Computed values

1. orthorhombic MnPd14Zn (#38): DFT-r2SCAN plasma frequency 4.37 eV, rms band velocity at the Fermi level 3.20 ×10⁵ m/s, λ × ρ0 10.5 ×10⁻¹⁶ Ω m², minimum plasma energy ħω_p 3.29 eV, maximum plasma frequency 5.04 eV, resistivity × MFP along the best axis 7.90 ×10⁻¹⁶ Ω m²
2. tetragonal Y2Pt9In (#123): DFT-r2SCAN plasma frequency 4.09 eV, rms band velocity at the Fermi level 3.76 ×10⁵ m/s, λ × ρ0 12.6 ×10⁻¹⁶ Ω m², minimum plasma energy ħω_p 3.73 eV, maximum plasma frequency 4.25 eV, resistivity × MFP along the best axis 11.6 ×10⁻¹⁶ Ω m²